DFT results

| formula | space group | system | theory | result |
|---|---|---|---|---|
| SrBi2O4(100)/ZnGeP2(110) heterostructure | - | - | r2SCAN+rVV10 with HSE06 band edges | ΔE_v (film relative to the substrate) -1.31 eV; ΔE_c (film relative to the substrate) 0.357 eV |
| triclinic RbLi2BiBr3Cl3 | P1 | ε_biax = -1% in the (100) plane | DFT (PBEsol) | wavenumber of the lowest-lying optical phonon at the Brillouin zone centre (negative if imaginary) 37.92 cm^-1; one-third of the trace of the high-frequency dielectric tensor 3.199; directionally averaged long-wavelength refractive index 1.789 |